Q: What does DFT (PBEsol) give for ordered Al0.75Ga0.25O in C2?
A: The calculated energy gap is 2.14 eV.

Task: estimate the hybrid DFT (HSE06) result for K6Mn3Br14 in P3.
Answer: calculated energy gap 0.67 eV

Q: What does hybrid DFT (HSE06) give for ReBr2Cl2 in Cmmm?
A: The calculated energy gap is 1.24 eV.

Task: estimate the hybrid DFT (HSE06) result for 6H-perovskite Ba3YIr2O9.
Answer: calculated energy gap 0.00 eV

Task: estimate the hybrid DFT (HSE06) result for Ba2Bi2Se5 in P-3m1.
Answer: calculated energy gap 1.06 eV

Task: estimate the DD-RSH-CAM result for K2Na2MgZn3P4 in Fmm2 (+1% uniaxial strain along [100]).
Answer: calculated energy gap 1.81 eV

Q: What does r²SCAN+D4 give for Mg2AgInSe4 in I-42m (at 1 GPa)?
A: The calculated energy gap is 1.76 eV.

Task: estimate the DFT (LDA) result for Sn4Zn2Se5Te in P3m1.
Answer: calculated energy gap 0.33 eV